DFT results

When a vacancy on the Ta sublattice in Li4TaNb3O12 in No. 146 (in the growth limit that most favours this defect) is calculated with r2SCAN with HSE06 band edges, the defect formation energy E^f for a mid-gap Fermi level is 5.66 eV.
We ran r2SCAN with HSE06 band edges on a vacancy on the O sublattice in pectolite (NaCa2Si3O8(OH)) (Wyckoff position 2i (0.04, 0.99, 0.19), at the chemical potential limit that most favours the defect) (remark: further charges may be stable) and found that its defect formation energy E^f for a mid-gap Fermi level is 1.95 eV.
When a Cd self-interstitial in CdZnTe2 in No. 8 (in the growth limit that most favours this defect) is calculated with r2SCAN+rVV10 with HSE06 band edges, the defect formation energy E^f for a mid-gap Fermi level is 1.76 eV.
We ran r2SCAN+rVV10 with HSE06 band edges on Ag-site Sr in CaLaAgTe3 in No. 11 (in the growth limit that most favours this defect) and found that its defect formation energy E^f for a mid-gap Fermi level is 2.57 eV.
When In on Cd's site in Mg5CdO6 in C2/m (in the growth that favours it most) is calculated with r2SCAN with HSE06 band edges (remark: further charges may be stable), the defect formation energy E^f for a mid-gap Fermi level is -0.22 eV.
When a vacancy on the As sublattice in Bi2AsS2 in No. 12 (in the growth limit that most favours this defect) is calculated with r2SCAN+rVV10 with HSE06 band edges, the defect formation energy E^f for a mid-gap Fermi level is 1.30 eV.
We ran r2SCAN with HSE06 band edges on La-site Mg in lanthanum copper oxyselenide (LaCuOSe) in No. 129 (in the growth limit that most favours this defect) and found that its defect formation energy E^f for a mid-gap Fermi level is 0.19 eV.
When Mg-site Li in Mg2Si2AsP3 in No. 5 (in the growth limit that most favours this defect) is calculated with r2SCAN with HSE06 band edges, the defect formation energy E^f for a mid-gap Fermi level is 0.67 eV.
When a vacancy on the Sb sublattice in AlSnSbO6 in No. 163 (in the growth limit that most favours this defect) is calculated with r2SCAN with HSE06 band edges (remark: further charges may be stable), the defect formation energy E^f for a mid-gap Fermi level is 9.29 eV.
We ran r2SCAN with HSE06 band edges on Li-site Dy in K2LiAlH6 in No. 166 (μ_i fixed by the host's decomposition phases) and found that its defect formation energy E^f for a mid-gap Fermi level is 2.72 eV.
When Mg-site vanadium in MgCdTe2 in No. 122 (in the growth limit that most favours this defect) is calculated with r2SCAN+rVV10 with HSE06 band edges, the defect formation energy E^f for a mid-gap Fermi level is 1.13 eV.
When a vacancy on the O sublattice in calcium metagermanate garnet (16f site at (0.07, 0.33, 0.03), most favorable growth conditions for the defect) is calculated with r2SCAN with HSE06 band edges (remark: further charges may be stable), the defect formation energy E^f for a mid-gap Fermi level is 0.60 eV.
We ran r2SCAN with HSE06 band edges on Sc-site vanadium in scandium tantalate (ScTaO4) in No. 30 (in the growth limit that most favours this defect) (remark: further charges may be stable) and found that its defect formation energy E^f for a mid-gap Fermi level is -0.04 eV.
When S-site N in arsenopyrite (iron arsenic sulfide) (in the growth limit that most favours this defect) is calculated with r2SCAN with HSE06 band edges (remark: further charges may be stable), the defect formation energy E^f for a mid-gap Fermi level is 2.90 eV.
When S vacancy in SrIn2S4 in Fddd (site 32h at 0.0 0.09 0.5, in the growth that favours it most) is calculated with r2SCAN+rVV10 with HSE06 band edges (remark: further charges may be stable), the defect formation energy E^f for a mid-gap Fermi level is 1.34 eV.
When N vacancy in Zr2N2Se in P63/mmc (in the growth that favours it most) is calculated with r2SCAN with HSE06 band edges (remark: further charges may be stable), the defect formation energy E^f for a mid-gap Fermi level is -0.04 eV.